The (11-20) surface of YSiO (R-3m) (5.6 Å film) was studied in r2SCAN, where its surface formation energy equals 1.42 J/m2.
orthorhombic YMgB (No. 63) was studied in r2SCAN, where its B-site V<sub>zz</sub> equals -1.00 ×10²¹ V/m², its quadrupole asymmetry parameter for boron equals 0.07, its modulus of the boron nuclear quadrupole coupling e²Qq/h equals 0.978 MHz and its highest nuclear quadrupole resonance frequency of boron equals 0.489 MHz.
Within r²SCAN+rVV10, tetragonal HfTe (No. 129) is found to have a formation energy of -0.80 eV atom⁻¹.
SrAg2MnBr8 (P2/m) was studied in HSE06, where its calculated band gap in one spin channel equals 4.19 eV.
A random substitutional alloy of Al<sub>2.5</sub>Fe<sub>1.5</sub>C<sub>3</sub> (No. 166) was studied in r2SCAN, where its average Al–C nearest-neighbor distance equals 2.05 Å and its average Fe–C nearest-neighbor distance equals 2.05 Å.
Hf5FeS6 (P-31m) was studied in PET-OMat-S (machine-learned potential) (remark: not the ground state), where its volume equals 16.6 A^3/atom.
Within r²SCAN+rVV10, monoclinic Bi<sub>2</sub>Hg<sub>3</sub>S<sub>2</sub>Cl<sub>8</sub> (No. 12) is found to have an rms displacement of Bi along the a axis at 298 K of 0.118 Å, a r.m.s. amplitude of vibration of bismuth parallel to the b axis at 298 K of 0.125 Å, a root-mean-square displacement of bismuth along the c axis at 298 K of 0.130 Å, an rms displacement of Hg along the a axis at 298 K of 0.141 Å, a r.m.s. amplitude of vibration of mercury parallel to the b axis at 298 K of 0.135 Å and a root-mean-square displacement of mercury along the c axis at 298 K of 0.173 Å.
tetragonal ordered Hf<sub>0.5</sub>Zr<sub>0.5</sub>TiP (No. 107) was studied in r2SCAN, where its ratio of absorption cross-section to particle volume for a small sphere suspended in water at wavelengths of 400 to 700 nm equals 15 μm²/μm³ and its ratio of absorption cross-section to particle volume for a small sphere suspended in water at wavelengths of 700 to 1350 nm equals 5.1 μm²/μm³.
MnTi2GeO6 (R3) was studied in r²SCAN+U and HSE06, where its ε<sub>∞</sub> equals 5.88, its ionic dielectric constant equals 27.0, its refr. index equals 2.42, its birefringence equals 0.186, its sub-gap reflectivity R equals 0.173 and its electronic polarizability α<sub>e</sub> equals 17.3 Å³ per formula unit.
trigonal CsErTa<sub>6</sub>Cl<sub>18</sub> (No. 163) was studied in r²SCAN+rVV10, where its DOS-weighted average of E − E<sub>VBM</sub> over occupied Cl 3p states equals -4.84 eV.
Within HSE06, MgPd5As (P4/mmm) is found to have a single-crystal elastic constant C33 of 207.5 GPa, a single-crystal elastic constant C44 of 65.83 GPa, a ν<sub>H</sub> of 0.320, a polycrystalline longitudinal sound velocity of 4.855 km s⁻¹, a v<sub>t</sub> (polycrystal) of 2.496 km s⁻¹ and a Debye temperature derived from elastic moduli of 332.5 K.
orthorhombic KCuZrTe<sub>2</sub>Se (No. 63) was studied in r²SCAN+rVV10, where its 450 nm reflectance equals 31 %, its 550 nm reflectance equals 40 %, its 633 nm reflectance equals 39 % and its 650 nm reflectance equals 38 %.
Pb5Bi2Se8 (P-3m1) was studied in r²SCAN+rVV10, where its formation energy relative to the convex hull equals 4 meV/atom, its E<sub>coh</sub> equals 3.40 eV atom⁻¹, its D<sub>calc</sub> equals 7.98 g/cm^3 and its heat of formation with spin-orbit effects included equals -0.485 eV atom⁻¹.
monoclinic Co<sub>15</sub>SiB<sub>16</sub> (No. 8) was studied in r2SCAN, where its incompressibility equals 313 GPa.
Within HSE06 + spin-orbit coupling, electrons in zinc-blende GaN (F-43m) is found to have a S at carrier concentration 1e+18 cm⁻³ and T = 300 K of -285 μV K⁻¹, a S at carrier concentration 1e+19 cm⁻³ and T = 300 K of -115 μV K⁻¹ and a S at carrier concentration 1e+20 cm⁻³ and T = 300 K of -30 μV K⁻¹.
Within r2SCAN, spinel CuRh<sub>2</sub>Se<sub>4</sub> is found to have a rigidity modulus of 25.1 GPa, an elastic modulus of 69.5 GPa, a Poisson's coefficient ν of 0.38, a D<sub>calc</sub> of 7.11 g/cm^3, a bulk modulus (K) of 101 GPa and a universal anisotropy index A^U of 0.34.
Within PBEsol+DMFT, tetragonal TiCo<sub>4</sub>Ir<sub>3</sub> (No. 139) (at 9 GPa) is found to have a largest paramagnetic-state d-shell local moment at long times of 0.753 Bohr magnetons, a largest instantaneous d-shell moment m<sub>inst</sub> of 1.598 Bohr magnetons and a mass enhancement m*/m of 1.975.
Within r2SCAN, cubic FeRuAlSi (No. 216) is found to have a formation energy of -0.46 eV atom⁻¹.
a-SiZrON (29.7 at.% Si, 9.9 at.% Zr, 23 at.% O and 37.5 at.% N) was studied in r²SCAN+rVV10 (remark: a learned potential made the glass), where its Cahill minimum lattice thermal conductivity at room temperature equals 1.3 W/mK, its Cahill–Pohl κ<sub>min</sub> in the high-temperature limit equals 1.7 W/mK, its longitudinal sound velocity equals 7.67 km s⁻¹ and its transverse speed of sound equals 4.28 km s⁻¹.
Within r2SCAN, orthorhombic SrO<sub>3</sub> (No. 41) is found to have a rigidity modulus of 20 GPa and an elastic modulus of 54 GPa.
tetragonal Mo<sub>2</sub>Si (No. 140) was studied in r2SCAN, where its volume equals 14.4 A^3/atom.
double perovskite Ba<sub>2</sub>DySbO<sub>6</sub> was studied in r2SCAN (remark: 4f levels left out), where its formation energy relative to the convex hull equals 0.0 meV/atom, its D<sub>calc</sub> equals 7.25 g/cm^3 and its heat of formation with spin-orbit effects included equals -2.956 eV atom⁻¹. Experiment gives it a density of 7.259 g/cm³ (cubic).
Within r²SCAN+rVV10, monoclinic Cs<sub>2</sub>SnOS<sub>2</sub> (No. 12) is found to have an electron effective mass at 14° from the a axis of 0.39 m_e, an electron m* at 14° relative to the a–b plane normal of 0.43 m_e and an effective mass of electrons along the crystallographic b axis of 0.70 m_e.
Within r2SCAN, tetragonal La<sub>2</sub>NiPdC (No. 123) is found to have a volume of 20.5 A^3/atom.